Simulation summary

crystal  symmetry  system  functional  remark  result
Zr₂AuB₂  Cmmm  -  HISS  -  density of states within about 0.2 eV of the Fermi energy 0.394 states/eV per atom
MoAu₂  Cmcm  in the MoPd₂ lattice  N12  -  density of states within about 0.2 eV of the Fermi energy 0.800 states/eV per atom
Sc₅Sb  Cmmm  -  MS-PBEl  -  density of states within about 0.2 eV of the Fermi energy 1.504 states/eV per atom
GaPd₂Cu  Fm-3m  -  r2SCAN+rVV10  -  density of states within about 0.2 eV of the Fermi energy 0.405 states/eV per atom; mean magnitude of the group velocity on the Fermi surface 7.531 10⁵ m/s
NiTiPt  Imma  pressurized to 4.5 GPa  r²SCAN  -  density of states within about 0.2 eV of the Fermi energy 0.480 states/eV per atom
Ge3Sn4  C2/m  -  AM05  doubtful: the average over energy may be far from the value at the Fermi level itself, and can even change the other way  density of states within about 0.2 eV of the Fermi energy 0.449 states/eV per atom
TaNi6In  P4/mmm  -  r2SCAN+rVV10  -  density of states within about 0.2 eV of the Fermi energy 0.191 states/eV per atom
CuInAg  P2₁/m  -  DFT-LDA  -  density of states within about 0.2 eV of the Fermi energy 0.253 states/eV per atom
RuCo₄Ni₃  Pmmm  -  r²SCAN  -  density of states within about 0.2 eV of the Fermi energy 0.842 states/eV per atom; electron spin polarization in an energy window around EF -52.46 %; maximum site-projected spin moment 1.963 Bohr magnetons
Ga₂AlN₂P  P3m1  (11-20) in-plane biaxial strain of -1%  HSE  -  density of states within about 0.2 eV of the Fermi energy 0.036 states/eV per atom
palladium(II) selenide (PdSe)  Fm-3m  -  vdW-DF3-opt2  -  density of states within about 0.2 eV of the Fermi energy 0.582 states/eV per atom; mean magnitude of the group velocity on the Fermi surface 9.338 10⁵ m/s
ZrTiSe₄  P2/m  (001) in-plane biaxial strain of -2%  mBEEF  -  density of states within about 0.2 eV of the Fermi energy 0.085 states/eV per atom
SrMg₂Ag₄  I4/mmm  uniaxial strain ε = +3% along [110]  DFT-LDA  doubtful  density of states within about 0.2 eV of the Fermi energy 0.338 states/eV per atom
Co2PtNi  I4/mmm  -3% biaxial strain in the (100) plane  GGA-PBEsol  -  density of states within about 0.2 eV of the Fermi energy 1.127 states/eV per atom; mean magnitude of the group velocity on the Fermi surface 2.939 10⁵ m/s; electron spin polarization in an energy window around EF -69.21 %; maximum site-projected spin moment 1.736 Bohr magnetons; E_strain 22.91 meV/atom; average of the two in-plane principal stresses (tension taken as positive) -11.00 GPa
LaIrIn5  P4/mmm  -  DFT-LDA  -  density of states within about 0.2 eV of the Fermi energy 0.322 states/eV per atom
Mg₃Y₃PtCu₂  P-62m  pressurized to 8 GPa  WC  -  density of states within about 0.2 eV of the Fermi energy 0.966 states/eV per atom
Sc₂TiB₆  P6/mmm  (10-10)-oriented surface, 18.5 Å thick  BLYP  -  density of states within about 0.2 eV of the Fermi energy 0.337 states/eV per atom
Au2Al  I41/amd  (001) surface, 17.1 Å film  r²SCAN  -  density of states within about 0.2 eV of the Fermi energy 0.273 states/eV per atom
PdAu2In2  P-3m1  on the lattice of CoAu2In2  DFT-LDA  -  density of states within about 0.2 eV of the Fermi energy 0.361 states/eV per atom
TiW  Imma  on the lattice of TiV  LAK  -  density of states within about 0.2 eV of the Fermi energy 1.020 states/eV per atom; mean magnitude of the group velocity on the Fermi surface 3.563 10⁵ m/s
V₆GeSn  Pm-3  -  DFT-LDA  -  density of states within about 0.2 eV of the Fermi energy 1.494 states/eV per atom
CsCl-type PdCu  -  (111) in-plane biaxial strain of -1%  HISS  -  density of states within about 0.2 eV of the Fermi energy 0.177 states/eV per atom; mean magnitude of the group velocity on the Fermi surface 11.08 10⁵ m/s; E_strain 2.761 meV/atom; average of the two in-plane principal stresses (tension taken as positive) -3.283 GPa
TiZr₂Al  I4/mmm  in the ScZr₂Al lattice  r²SCAN  -  density of states within about 0.2 eV of the Fermi energy 0.925 states/eV per atom; mean magnitude of the group velocity on the Fermi surface 2.930 10⁵ m/s; ħω_p (directional average) 3.480 eV; ab-plane unscreened plasma frequency 3.917 eV; c-axis Drude plasma frequency 2.377 eV; (ρλ)_avg over directions 14.88 10⁻¹⁶ Ω m²
WV₃C₄  Pmm2  -  r²SCAN  -  density of states within about 0.2 eV of the Fermi energy 0.862 states/eV per atom
HfTi4MoSi4  P4/m  -2.4% uniaxial strain along [110]  GGA-PBEsol  -  density of states within about 0.2 eV of the Fermi energy 0.469 states/eV per atom; E_strain 8.049 meV/atom; uniaxial stress σ (positive in tension) -6.834 GPa
Ga₄NAs₃  Pmm2  in the Ga₄NP₃ lattice  GGA-PBEsol  -  density of states within about 0.2 eV of the Fermi energy 0.042 states/eV per atom
CuCl2  -  sheet, -1.2% uniaxial strain in its plane, at right angles to a shortest lattice vector  GGA-PBEsol  doubtful: a missing or small moment may come from starting with too little spin, or none  density of states within about 0.2 eV of the Fermi energy 1.071 states/eV per atom
Mg2NiCu  Fm-3m  (110) surface, 4.3 Å film  DFT-LDA  -  density of states within about 0.2 eV of the Fermi energy 0.502 states/eV per atom
InZrAg  P63/mmc  -  LAK  -  density of states within about 0.2 eV of the Fermi energy 0.796 states/eV per atom
Co₂STe  P-4m2  -  GGA-PBEsol  -  density of states within about 0.2 eV of the Fermi energy 0.714 states/eV per atom; mean magnitude of the group velocity on the Fermi surface 3.299 10⁵ m/s
Ca₃AgGa₃Sn₂  P-62m  (10-10)-oriented surface, 18.8 Å thick  r²SCAN  doubtful  density of states within about 0.2 eV of the Fermi energy 0.368 states/eV per atom
Ga₄AlAsSb₄  R3m  -  r²SCAN  -  density of states within about 0.2 eV of the Fermi energy 0.029 states/eV per atom